Simulation summary

We ran r2SCAN with HSE06 band edges on a substitutional Mn impurity at the W site (Mn_W) in trigonal TmAcWO6 (P312, trigonal) and found that its ZPL position for electron capture by a center of charge -1 is 3.21 eV, its Franck–Condon relaxation energy on electron trapping by the -1 charge state is 0.77 eV, its average phonon energy ⟨ħω⟩ for electron trapping at a defect of charge -1 is 71 meV, its lower bound on the Huang–Rhys factor S for electron capture in charge state -1 is 10.8 and its Eem (radiative e⁻ capture, initial charge -1) is 2.44 eV.
We ran r2SCAN on orthorhombic LaFe2C2 (Fddd, orthorhombic) and found that its average volume per atom is 12 Å³/atom.
We ran r2SCAN on orthorhombic SmCrS3 (Pnma, orthorhombic) (at 300 K) and found that its frequency at which the normalised accumulated lattice thermal conductivity for 100 nm crystallites reaches 50% is 83 cm^-1 and its frequency at which the normalised accumulated lattice thermal conductivity for 100 nm crystallites reaches 90% is 232 cm^-1.
When triclinic C32H30N4O10 (P-1, triclinic) is calculated with r2SCAN+rVV10 shifted to the HSE06 gap, the principal refractive index at 589 nm (27° from a) is 1.57, the refractive index at 17° from [001] at a wavelength of 589 nm is 1.91 and the index of refraction at 589 nm along a principal axis tilted 43° from b is 2.11.